* CAs2O5 in P1: r2SCAN and r2SCAN+rVV10 largest Pockels coefficient 11.1 pm/V, largest n3r 65.0 pm/V, largest n3r over the permittivity along the field 8.79 pm/V
* wurtz-stannite AgCd$_{2}$GaSe$_{4}$: r2SCAN and r2SCAN+rVV10 largest Pockels coefficient 4.03 pm/V, largest n3r 73.6 pm/V, largest n3r over the permittivity along the field 7.28 pm/V
* scandium aluminum nitride (ScAl$_{7}$N$_{8}$) in Cm, monoclinic: DFT-r2SCAN largest Pockels coefficient 1.42 pm/V, largest n3r 14.2 pm/V, largest n3r over the permittivity along the field 1.41 pm/V
* barium zinc tin sulfide (BaZnSnS$_{4}$) in Fdd2, orthorhombic: r2SCAN and r2SCAN+rVV10 largest Pockels coefficient 2.29 pm/V, largest n3r 24.3 pm/V, largest n3r over the permittivity along the field 3.24 pm/V
* KYP4O12 in P21: DFT-r2SCAN largest Pockels coefficient 0.92 pm/V, largest n3r 3.80 pm/V, largest n3r over the permittivity along the field 0.58 pm/V
* lithium calcium hafnium fluoride (Li$_{2}$CaHfF$_{8}$) in I$\bar{4}$, tetragonal: DFT-r2SCAN largest Pockels coefficient 0.82 pm/V, largest n3r 2.77 pm/V, largest n3r over the permittivity along the field 0.37 pm/V
* Y3NbO7 in C2221: DFT-r2SCAN largest Pockels coefficient 1.14 pm/V, largest n3r 10.7 pm/V, largest n3r over the permittivity along the field 0.33 pm/V
* cobalt aluminum oxide (CoAl$_{3}$O$_{6}$) in R3, rhombohedral: r2SCAN and r2SCAN+U largest Pockels coefficient 1.73 pm/V, largest n3r 14.6 pm/V, largest n3r over the permittivity along the field 1.45 pm/V
* LaCuO3 in Ama2: DFT-r2SCAN largest Pockels coefficient 9.13 pm/V, largest n3r 141 pm/V, largest n3r over the permittivity along the field 9.77 pm/V
* magnesium zinc oxide (MgZn$_{7}$O$_{8}$) in P3m1, trigonal: DFT-r2SCAN largest Pockels coefficient 3.71 pm/V, largest n3r 30.7 pm/V, largest n3r over the permittivity along the field 3.38 pm/V
* yttrium bismuth magnesium oxide (YBiMg$_{2}$O$_{6}$) in R3, rhombohedral: DFT-r2SCAN largest Pockels coefficient 5.44 pm/V, largest n3r 47.9 pm/V, largest n3r over the permittivity along the field 3.64 pm/V
* BaYSi$_{4}$N$_{7}$ in P6$_{3}$mc, hexagonal: DFT-r2SCAN largest Pockels coefficient 1.34 pm/V, largest n3r 14.4 pm/V, largest n3r over the permittivity along the field 1.22 pm/V
* InAsS4 in I-4: r2SCAN and r2SCAN+rVV10 largest Pockels coefficient 8.61 pm/V, largest n3r 112 pm/V, largest n3r over the permittivity along the field 13.1 pm/V
* CdBeSe2 in Pna21: DFT-r2SCAN largest Pockels coefficient 2.21 pm/V, largest n3r 33.9 pm/V, largest n3r over the permittivity along the field 3.50 pm/V
* Cu(C$_{4}$H$_{4}$N$_{2}$)(SCN) in P2$_{1}$, monoclinic: r2SCAN and r2SCAN+rVV10 largest Pockels coefficient 6.29 pm/V, largest n3r 43.3 pm/V, largest n3r over the permittivity along the field 8.21 pm/V
* Bi$_{6}$ZrO$_{8}$(PO$_{4}$)$_{2}$ in C2, monoclinic: DFT-r2SCAN largest Pockels coefficient 3.78 pm/V, largest n3r 40.1 pm/V, largest n3r over the permittivity along the field 1.25 pm/V
* gallium selenide in P$\bar{6}$m2, hexagonal: r2SCAN and r2SCAN+rVV10 largest Pockels coefficient 2.17 pm/V, largest n3r 43.9 pm/V, largest n3r over the permittivity along the field 4.22 pm/V
* beta-NaFeO2-type lithium indium diselenide: r2SCAN and r2SCAN+rVV10 largest Pockels coefficient 2.96 pm/V, largest n3r 37.1 pm/V, largest n3r over the permittivity along the field 4.40 pm/V
* stillwellite-type PrGeBO$_{5}$ in P3$_{1}$, trigonal: DFT-r2SCAN largest Pockels coefficient 0.76 pm/V, largest n3r 4.78 pm/V, largest n3r over the permittivity along the field 0.48 pm/V
* Pb4Zr3TiO12 in P1: DFT-r2SCAN largest Pockels coefficient 19.6 pm/V, largest n3r 272 pm/V, largest n3r over the permittivity along the field 5.69 pm/V
* Cu3NbSe2S2 in Cmm2: DFT-r2SCAN largest Pockels coefficient 0.98 pm/V, largest n3r 16.3 pm/V, largest n3r over the permittivity along the field 2.39 pm/V
* indium gallium nitride (InGa$_{7}$N$_{8}$) in Cm, monoclinic: DFT-r2SCAN largest Pockels coefficient 0.75 pm/V, largest n3r 10.5 pm/V, largest n3r over the permittivity along the field 0.95 pm/V
* ZnS in P3m1: DFT-r2SCAN largest Pockels coefficient 2.06 pm/V, largest n3r 26.1 pm/V, largest n3r over the permittivity along the field 3.05 pm/V
* zirconium titanium oxide (Zr$_{3}$TiO$_{8}$) in I$\bar{4}$2m, tetragonal: DFT-r2SCAN largest Pockels coefficient 2.03 pm/V, largest n3r 23.7 pm/V, largest n3r over the permittivity along the field 0.52 pm/V